Computed values

* tetragonal BaCsCl<sub>3</sub> [P4/mbm], on the lattice of CsSrCl3: HSE06+BSE refractive index n at 589 nm with electron-hole interaction 1.816
* Ba2HFI2 [P-4m2, no. 115]: HSE06+BSE refractive index n at 589 nm with electron-hole interaction 2.256
* orthorhombic Li<sub>3</sub>ClI<sub>2</sub> [Imm2]: HSE06+BSE refractive index n at 589 nm with electron-hole interaction 1.951
* orthorhombic Zr<sub>3</sub>HfO<sub>8</sub> [C222], on the lattice of HfTi3O8: HSE06+BSE refractive index n at 589 nm with electron-hole interaction 2.069
* CaO: HSE06+BSE refractive index n at 589 nm with electron-hole interaction 2.067; vs measured: refractive index 1.837 (lime, cubic, at 589 nm)
* Ba2ScSbO6 [Fm-3m]: HSE06+BSE refractive index n at 589 nm with electron-hole interaction 2.147
* rhombohedral GaLaO<sub>3</sub> [R-3c], +3.6% biaxial strain in the (0001) plane: HSE06+BSE refractive index n at 589 nm with electron-hole interaction 2.219
* cubic RhSrKH<sub>6</sub> [F-43m], +1% biaxial strain in the (110) plane: HSE06+BSE refractive index n at 589 nm with electron-hole interaction 2.119
* Be4Si3CN8 [C2], -3.6% uniaxial strain along [001], other dimensions held: HSE06+BSE refractive index n at 589 nm with electron-hole interaction 2.170